First-principles data

Q: What does DFT-r2SCAN give for the AcRh3B2(11-21) surface (#191)?
A: The specific surface energy is 1.38 J m-2.